Computed values

Within r2SCAN with HSE06 band edges, an interstitial H atom ($\mathrm{H_{i}}$) in K$_4$Na$_2$Si$_6$O$_{15}$ (C2/c) is found to have a (+/−) level relative to the valence band maximum of 4.37 eV and a (+/−) level's depth below the conduction band minimum of 1.62 eV.
Within DFT-r2SCAN, TaW$_2$Ti (Imm2) (lattice parameters set to TaW$_2$Mo values) is found to have a DOS within ~0.2 eV of E$_F$ of 0.859 states/eV per atom and a mean Fermi speed of 4.387 10⁵ m/s.
Within r2SCAN+rVV10, Sr3CaH4Br4 (P4mm) is found to have a conduction-band effective mass of 0.54 m₀.
melt-quenched amorphous In–Ga–O (32 at.% In, 8 at.% Ga and 60 at.% O) was studied in r2SCAN with HSE06's shift (remark: a learned potential made the glass), where its index of refraction (n) for 633 nm light equals 2.103.
Within PET-OMat-S (machine-learned potential), Sc$_2$NiAl (Pmm2) is found to have a lowest zone-center optical phonon frequency (negative if imaginary) of 52.58 cm⁻¹.
FeAl$_6$Ge$_2$ (P-62m) was studied in DFT-PBEsol, where its DOS within ~0.2 eV of E$_F$ equals 0.288 states/eV per atom, its VRH shear modulus G equals 52.44 GPa, its Young's modulus (Voigt–Reuss–Hill average) equals 132.6 GPa, its elastic constant C$_{11}$ equals 179.6 GPa, its elastic constant C$_{12}$ equals 69.21 GPa and its elastic constant C$_{13}$ equals 49.91 GPa.
Within DFT-r2SCAN, NaPtPaSe$_3$ (Cmcm) is found to have an a-axis electron effective mass of 4.8 m₀ and a m$_e$* along c of 36 m₀.
Within DFT-PBEsol, Nb$_6$Sn$_2$As (P-62m) is found to have a heat of formation of -0.3 eV/atom.
Within r2SCAN+rVV10, corrected for spin-orbit coupling, CaTaO$_2$N (Pmc2$_1$) is found to have a heat of formation of -2.7 eV/atom.
the Bi$_3$CoNb$_{12}$O$_{36}$(100) surface (P1) was studied in DFT-r2SCAN (remark: perhaps lowered by a distortion), where its surface energy per unit area equals 0.7 J/m².
Sr$_3$Ni$_4$Ge$_4$ (Immm) was studied in DFT-r2SCAN, where its average Sr Bader charge equals 1.37 e, its average Ni Bader charge equals -0.42 e and its average Ge Bader charge equals -0.61 e.
Within r2SCAN+rVV10, potassium bismuth sulfide (10-14) grown on tetragonal germanium dioxide (100) is found to have a work of separation per unit area of 0.495 J/m², a shortest interatomic distance across the interface of 2.36 Å and an interface dipole potential of -1.79 eV.
Within r2SCAN+rVV10, Ba$_2$PdS$_3$ (Immm) is found to have a barium electric field gradient (V$_{zz}$) of -4.11 ×10²¹ V/m², an asymmetry parameter η of the Ba EFG tensor of 0.86, an absolute value of eQV_zz/h at the barium nucleus of 23.5 MHz and a highest zero-field quadrupole resonance frequency of the Ba nuclei of 13.1 MHz.
Within DFT-r2SCAN, SrCaPd2Al4 (Amm2) is found to have a G of 35.7 GPa, a Young's modulus E of 88.7 GPa, a negative ratio of transverse to axial strain of 0.24, a density ρ of 4.36 g/cm3, a hydrostatic bulk modulus of 53.0 GPa and a universal elastic anisotropy (A$_U$) of 0.75.
CrVO4-type TiPO$_4$ was studied in r2SCAN+U, where its heat of formation equals -2.9 eV/atom.
LaV$_2$N$_4$ (Cmcm) was studied in DFT-r2SCAN, where its heat of formation equals -1.1 eV/atom.
Sr$_3$OsO$_6$ (P-1) was studied in DFT-r2SCAN, where its K$_0$ equals 110 GPa.
CaPt2Ga5 (Immm) was studied in DFT-r2SCAN, where its resistivity–mean free path product along the worst axis equals 21.6 ×10⁻¹⁶ Ω m².
Within DFT-r2SCAN, W$_2$FeB$_2$ (P4/mbm) is found to have a heat of formation of -0.4 eV/atom.
Sm$_2$SiO$_4$Te (Pbcm) was studied in DFT-r2SCAN, where its lattice vibrational free energy at 50 K equals 65 meV/atom, its lattice vibrational free energy at 100 K equals 62 meV/atom, its lattice vibrational free energy at 200 K equals 50 meV/atom, its lattice vibrational free energy at 298 K equals 30 meV/atom, its lattice vibrational free energy at 600 K equals -69 meV/atom and its lattice vibrational free energy at 1000 K equals -255 meV/atom.
ScSeS (P21) was studied in DFT-r2SCAN, where its reflectivity (450 nm) equals 36 %, its reflectivity (550 nm) equals 29 %, its reflectivity (633 nm) equals 23 % and its reflectivity (650 nm) equals 23 %.
Within MACE-MPA-0 (machine-learned potential), Sc$_2$IrCu (Fm-3m) (under biaxial strain of +0.8% in the (110) plane) is found to have a strain energy of 1.243 meV/atom and a ⟨σ$_∥$⟩ (tension positive) of 1.442 GPa.
Within DFT-r2SCAN, potassium electro-sodalite (K$_4$Al$_3$Si$_3$O$_{12}$) is found to have a cohesive energy E$_c$ of 5.71 eV/atom and a density ρ of 2.14 g/cm3.
C$_4$H$_2$CdN$_2$O$_2$ (C2/c) was studied in r2SCAN+rVV10, where its cadmium electric field gradient (V$_{zz}$) equals -10.3 ×10²¹ V/m² and its asymmetry parameter η of the Cd EFG tensor equals 0.39.
Within r2SCAN+rVV10, VW$_4$Se$_{10}$ (R3m) is found to have an electronic density of states N(E$_F$) with SO coupling of 0.06 per eV per atom.
Li2CdGeF8 (Cmmm) was studied in DFT-HSE06, where its computed direct gap E$_g$^dir equals 7.19 eV and its computed band gap including spin-orbit coupling equals 6.39 eV.
YZnNiGe2 (I-4m2) was studied in DFT-PBEsol, where its heat of formation equals -0.6 eV/atom.
Zr$_2$VW (R-3m) was studied in LDA (VWN), where its DOS within ~0.4 eV of E$_F$ equals 1.521 states/eV per atom and its largest on-site spin moment equals 1.587 μB.
Within r2SCAN+rVV10, C$_{36}$H$_{36}$Fe$_2$O$_2$S$_2$Sn (P1) is found to have an electron effective mass m$_e$* (13° off the b-axis) of 7.1 m₀ and a m$_e$* at 16° from a of 20 m₀.
Within DFT-r2SCAN, filled skutterudite Fe4UP12 is found to have an iron electric field gradient (V$_{zz}$) of 1.95 ×10²¹ V/m², an asymmetry parameter η of the Fe EFG tensor of 0.25, a phosphorus electric field gradient (V$_{zz}$) of -6.17 ×10²¹ V/m² and an asymmetry parameter η of the P EFG tensor of 0.45.
BaRh$_2$P$_2$ (I4/mmm) was studied in DFT-r2SCAN, where its ħω_p,a equals 4.5 eV and its c-axis plasma frequency equals 3.7 eV.
A neutral N vacancy in Li7MgScHf6N12 (C2) (N-rich) was studied in DFT-r2SCAN, where its formation energy equals 4.1 eV.